| compound | symmetry | case | theory | tin isomer shift referenced to SnO2 or CaSnO3 [mm/s] | Mössbauer quadrupole splitting of tin [mm/s] | electric field gradient V_zz at Sn [×10²¹ V/m²] | asymmetry parameter of the electric field gradient at Sn |
|---|---|---|---|---|---|---|---|
| hexagonal ZrRhSn | P-62c, no. 190 | 119Sn Mössbauer resonance | DFT (r2SCAN) | 1.53 | 0.57 | -6.19 | 0.85 |